Simulation summary

When CdSe(110) (F-43m)/AgAlTe2(110) (I-42d), fit 3 is calculated with r2SCAN+rVV10 (remark: this method missed its lab check), the valence band lineup (CdSe measured from AgAlTe2) is -0.75 eV and the conduction band lineup (CdSe measured from AgAlTe2) is -1.41 eV. When an ultrathin sheet of Sb4STe5 (No. 8) (1L) is calculated with rVV10, the cleavage energy is 0.42 J m-2. When KAcFeH6 (No. 156) is calculated with PET-OMat-S (machine-learned potential) (remark: without LO-TO splitting), the ω_max(Γ) is 1629 cm-1. We ran r2SCAN meta-GGA on Ca2Ir3Si5 (C2/c) and found that its second-order elastic constant C46 is -13.4 GPa. We ran r2SCAN meta-GGA on Co3Se4 (C2/m) and found that its incompressibility is 84 GPa. We ran r2SCAN+U on BaMn2Ti2O7 (Imm2) and found that its second-order elastic constant C11 is 228 GPa, its second-order elastic constant C12 is 118 GPa, its second-order elastic constant C13 is 74.4 GPa, its second-order elastic constant C22 is 164 GPa, its second-order elastic constant C23 is 94.8 GPa and its second-order elastic constant C33 is 97.8 GPa. When a (100)-oriented L12 Cu3Al surface (CuAl termination above 2 Cu) is calculated with r2SCAN meta-GGA, the work function Φ is 4.50 eV. When VPd3Pt (No. 63) is calculated with r2SCAN meta-GGA, the d_NN(Pd–Pt) is 2.70 Å and the d_NN(V–Pd) is 2.72 Å. When K3Bi3NpSe8 (No. 166) is calculated with r2SCAN+rVV10, the electron effective mass in the ab plane is 9.1 m0 and the electron effective mass along [001] is 9.8 m0. We ran r2SCAN meta-GGA on La3ThN4 (No. 65) and found that its plasma frequency is 3.89 eV, its root-mean-square Fermi velocity is 7.12 ×10⁵ m/s, its bulk resistivity × electron mean free path is 23.2 ×10⁻¹⁶ Ω m², its minimum unscreened plasma frequency is 3.80 eV, its plasma frequency along the direction where it is highest is 3.96 eV and its resistivity scaling figure of merit ρλ for the best axis is 22.3 ×10⁻¹⁶ Ω m². We ran r2SCAN+rVV10 on KTi3Bi5 (No. 191) and found that its wavelength at the reflectance minimum is 630 nm and its reflectivity at the bottom of the spectral dip is 34 %. When CaMgBi (No. 139) is calculated with HSE06 hybrid DFT, the incompressibility is 40 GPa.